BaCu₂Sn (space group R3̄m), on the lattice of BaAu2Sn by DFT (PBEsol) (remark: doubtful) => unscreened plasma frequency along c 2.038 eV
CaNiN (space group P42/mmc) by DFT (PBEsol) (remark: doubtful: two programs disagree under PBEsol) => unscreened plasma frequency along c 0.934 eV, ρλ product along [001] 255.3 10⁻¹⁶ Ω m²